Simulation summary

According to DFT-PBEsol, Sc2ZnGeO6 (R3) has a lowest optical phonon at the zone centre (negative if imaginary) of 101.6 cm⁻¹, a mean electronic relative permittivity of 4.711, a long-wavelength refractive index (mean over directions) of 2.170 and a birefringence (extraordinary less ordinary index) of -0.050.

According to r2SCAN+U, CuPd2F6 (P42/mnm) has a nearest neighbours (Cu–F) of 1.92 Å and a nearest neighbours (Pd–F) of 2.12 Å.

According to DFT-r2SCAN, L10 CuAu (P4/mmm) (remark: has imaginary modes) has a most imaginary phonon frequency of -18 cm-1 and a highest phonon frequency of 202 cm-1.

At the DFT-r2SCAN level, Tl3AcOs2O9 (P-3m1) shows a states at the Fermi level per eV per atom of its element (Tl 6s) of 0.042, a states at the Fermi level per eV per atom of its element (Tl 6p) of 0.096, a states at the Fermi level per eV per atom of its element (Ac 6d) of 0.084, a states at the Fermi level per eV per atom of its element (Ac 5f) of 0.069, a states at the Fermi level per eV per atom of its element (Os 5d) of 1.49 and a states at the Fermi level per eV per atom of its element (O 2p) of 0.29.

According to DFT-r2SCAN, a random alloy of Ga0.923B0.077N (F-43m) has a volume of 10.9 Å³ per atom.

At the DFT-r2SCAN level, pseudo-scheelite cesium perrhenate shows a shear modulus of 7 GPa and a Young's modulus of 19 GPa.

According to r2SCAN shifted to the HSE06 gap+SOC, Pb2SnSe3 (Immm) has a refractive index at long wavelengths of 5.77, an electronic permittivity of 33.3, a refractive index at 589 nm of 5.10, a birefringence at long wavelengths of 0.088, a birefringence at 589 nm of 0.610 and an onset of direct absorption at 1 per μm of 0.30 eV.

According to rVV10, monoclinic arsenic triselenide (-2% uniaxial strain parallel to [001]) has a lowest optical phonon at the zone centre (negative if imaginary) of 14.17 cm⁻¹.